Pb2BiTaO6 [P4/mmm] was studied in MS2 (remark: doubtful: it includes the strain energy of another functional's geometry), where its E_form equals -1.58 eV per atom. Within SCAN+rVV10, cubic PdKCsH₆ [No. 216] is found to have an E_form of -0.31 eV per atom. A random solid solution of Al₂.₅Ir₁.₅C₃ [No. 166] was studied in r2SCAN (remark: The cell didn't keep the structure that is given, since its atoms lie 0.32 Å (rms) from their sites, so its values are those of a distorted form), where its E_form equals 0.29 eV per atom. Within PBEsol, hexagonal InMg₇ [No. 187] is found to have an E_form of -0.04 eV per atom. Ca8Bi3AsO2 [Amm2] was studied in HSE06, where its E_form equals -1.68 eV per atom. rhombohedral TaZrHfSe₆ [No. 146] was studied in HSE06+D3(BJ) (remark: doubtful: it includes the strain energy of another functional's geometry), where its E_form equals -1.28 eV per atom. honeycomb IrNa₂O₃ was studied in HSE06+D3, where its E_form equals -1.30 eV per atom. monoclinic PbCuSr₂Te₄ [No. 10] was studied in optB88-vdW (remark: doubtful: it includes the strain energy of another functional's geometry), where its E_form equals -0.83 eV per atom. rhombohedral Ga₄BP₅ [No. 160] was studied in PBEsol, where its E_form equals -0.26 eV per atom. triclinic TiK₂Si₆O₁₅ [No. 2] was studied in r2SCAN, where its E_form equals -2.99 eV per atom. tetragonal Au₃GeS₄ [No. 121] was studied in SOGGA, where its E_form equals 0.00 eV per atom. Within r2SCAN, 4H-SiC [P63mc] is found to have an E_form of -0.30 eV per atom. Experiment gives it a formation enthalpy of -66.6 kJ/mol (4H). Within r2SCAN, Sr5MgAl2(BO3)6 [R-3] is found to have an E_form of -3.02 eV per atom. scheelite-type ZnCaF₄ was studied in r2SCAN, where its E_form equals -3.40 eV per atom. Within PBEsol, monoclinic Zn₃BeSSe₃ [No. 8] is found to have an E_form of -0.72 eV per atom. ScIn2N3 [P-3m1] was studied in PBEsol, where its E_form equals -0.60 eV per atom. rock-salt ZrC [No. 225] was studied in r2SCAN, where its E_form equals -1.00 eV per atom. In experiments on it, the formation enthalpy is -181.7 kJ/mol (B1, 298 K). Within r2SCAN+rVV10, orthorhombic Sn₂Ca₂S₅ [No. 36] is found to have an E_form of -1.29 eV per atom. Within GAM, BiAlO3 [P21/m] is found to have an E_form of -1.77 eV per atom. Within r2SCAN, tetragonal V₂HfScP₂ [No. 107] is found to have an E_form of -1.18 eV per atom. rhombohedral Sn₁₉Zn₄Sr₃Ba [No. 161] was studied in r2SCAN+rVV10, where its E_form equals -0.25 eV per atom. Within PBEsol, orthorhombic ordered VTa₀.₅Nb₀.₅C₂ [No. 25] is found to have an E_form of -0.55 eV per atom. Within r2SCAN, monoclinic TiLiF₅ [No. 15] is found to have an E_form of -3.54 eV per atom. orthorhombic NiAsS [No. 31] was studied in r2SCAN+rVV10, where its E_form equals -0.44 eV per atom. Within PBEsol, rhombohedral GaCo₄Ti₃ [No. 166] is found to have an E_form of -0.48 eV per atom. Within r2SCAN, D019 Ir₃W is found to have an E_form of -0.37 eV per atom. Within r2SCAN+rVV10, cubic Bi₂Mg [No. 227] is found to have an E_form of 0.34 eV per atom. Within r2SCAN+rVV10, monoclinic C₁₃H₁₉NO₇ [No. 4] is found to have an E_form of -0.40 eV per atom. Within r2SCAN+U, monoclinic SnCr₂CsO₈ [No. 12] is found to have an E_form of -1.84 eV per atom. H-form P₄O₁₀ was studied in HSEsol, where its E_form equals -2.10 eV per atom. Measurements on P4O10 (R3c) find a formation enthalpy of -2984 kJ/mol (hexagonal, 298 K). Within r2SCAN, tetragonal Ga₅PtZr [No. 123] is found to have an E_form of -0.50 eV per atom. Within MACE-MPA-0 (a learned potential that was trained on PBE), at its own relaxed structure and not DFT's, AuCu3-type In₃Tm is found to have an E_form of -0.38 eV per atom.